Calculated properties

| Formula | Space group | Functional | Remark | Result |
|---|---|---|---|---|
| Li₂Ni₂TeO₆ | C2/m, No. 12 | DFT (PBEsol) | not the ground state | net moment 4.00 μB/formula unit |
| MgNb₂N₄ | P4₁2₁2, No. 92 | r2SCAN meta-GGA | - | total spin moment 0.00 μB/formula unit |
| Fe₂GeSi | P2₁, No. 4 | DFT-LDA | other calculations of this phase find no net moment | net moment per formula unit 2.06 μB |
| Li₃NiMnGaMo₂O₈ | C222, No. 21 | r2SCAN+U | the magnetic order is undecided | net moment per formula unit 0.00 μB |
| Mo2Ru3Ni | P-6m2 | DFT (PBEsol) | - | magnetic moment 0.30 μB per formula unit |
| SbVTe4 | P-6m2 | r2SCAN meta-GGA | another spin order may be lower | total magnetic moment per formula unit 1.15 μ_B |
| Rh₃Te₈ | R3̄, No. 148 | r2SCAN meta-GGA | - | total spin moment per formula unit 0.00 μB |
| MnPtNi₂ | P2/m, No. 10 | LDA (VWN) | another spin order may be lower | magnetic moment 4.99 μB/formula unit |
| K5SbSe4 | Cmc21 | HSE06+D3 | - | net magnetic moment 0.00 μB/formula unit |
| Gd₃Ga₅O₁₂ (gadolinium gallium garnet) | Ia3̄d, No. 230 | DFT-LDA | in its own antiferromagnetic order | total magnetic moment 0.00 μB/formula unit |
| CdZn₃O₄ | I4̄2m, No. 121 | HSE06 hybrid DFT | - | magnetic moment per formula unit 0.00 μB |
| Al₂SiTe | I4̄2d, No. 122 | HSE06 hybrid DFT | - | total magnetic moment 0.00 μB per formula unit |
| Ti₃AgN | Pm3̄m, No. 221 | r2SCAN meta-GGA | - | total spin moment per formula unit 0.00 μB |
| Mn₂CoNi₃ | Cmmm, No. 65 | r2SCAN meta-GGA | another spin order may be lower | magnetic moment per formula unit 10.92 μB |
| Zr13Rh7 | P3m1 | r2SCAN meta-GGA | - | total spin moment per formula unit 0.00 μB |
| YAlS3 | Ama2 | r2SCAN+rVV10 | - | total magnetic moment per formula unit 0.00 μ_B |
| In₂GeF₆ | P3̄m1, No. 164 | r2SCAN meta-GGA | - | net magnetic moment 0.00 μB/formula unit |
| TlMoCl5 | P-1 | r2SCAN+U+rVV10 | - | total magnetic moment 2.00 μB/formula unit |
| Heusler Pd₂TiSn | Fm3̄m, No. 225 | MS2 | - | net magnetic moment 0.00 μB/formula unit |
| SrLa₂MnS₅ | I4/mcm, No. 140 | r2SCAN meta-GGA | - | total spin moment 0.00 μB/formula unit |
| MnPdPt₂O₆ | Cmmm, No. 65 | r2SCAN+U | - | net magnetic moment 0.00 μB/formula unit |
| low-temperature LaIr₂Si₂ | - | r2SCAN+rVV10 | - | total spin moment per formula unit 0.00 μB |
| VFeNiGe | F4̄3m, No. 216 | DFT-LDA | another spin order may be lower | net magnetisation 0.80 μB per formula unit |
| spinel MgSc₂Te₄ | - | r2SCAN+rVV10 | - | total magnetic moment 0.00 μB per formula unit |
| Ti₃Fe₃C | Fd3̄m, No. 227 | DFT (PBE) | - | magnetic moment 3.39 μB per formula unit |
| EuIrGe₃ | I4mm, No. 107 | HSE06 hybrid DFT | - | total magnetic moment 6.95 μB/formula unit |
| AuCoF₆ | P1̄, No. 2 | LDA+U | other calculations of this phase find no net moment | total magnetic moment 4.0 μB/formula unit |
| K₃Ag₂NiCl₈ | P3̄m1, No. 164 | r2SCAN+U+rVV10 | - | magnetic moment 1.00 μB/formula unit |
| HgCr2Se4 | Fd-3m | SCAN | - | magnetic moment per formula unit 6.00 μB |
| BaGeSi₃O₉ | Ama2, No. 40 | r2SCAN meta-GGA | - | magnetic moment 0.00 μB per formula unit |
| Pr₄As₃ | I4̄3d, No. 220 | r2SCAN+rVV10 | 4f moments left out | net moment 0.00 μB/formula unit |
| Sr₅CaSn₃ | P3m1, No. 156 | r2SCAN meta-GGA | - | total magnetic moment 0.00 μB/formula unit |